Computed values

Q: What does HSE06 give for an Al–Si defect pair (Al_Hf–Si_Hf) in hafnium oxide (HfO2) (Pca21, orthorhombic) (remark: the host may rearrange around Al_Hf–Si_Hf(+2); the host may rearrange around Al_Hf(+1))?
A: The pairing energy (positive = bound) for Al_Hf^{1+} + Si_Hf^{1+} -> (Al_Hf-Si_Hf)^{2+} is 0.72 eV.

Q: What does r2SCAN give for Gd2GeO5 (C2/c, monoclinic)?
A: The nearest-neighbour bond length d(Ge–O) is 1.73 angstrom and the nearest-neighbour bond length d(Gd–O) is 2.24 angstrom.

Q: What does HSE06 give for a (100) slab of rubidium gold sulfide (RbAuS2) (P4/mbm, tetragonal) (15.3 Å slab)?
A: The theoretical VBM–CBM gap is 1.89 eV.

Q: What does r2SCAN give for barium hafnium fluoride (BaHf2F10) (C2/c, monoclinic)?
A: The atomic volume is 15.2 Å³ per atom.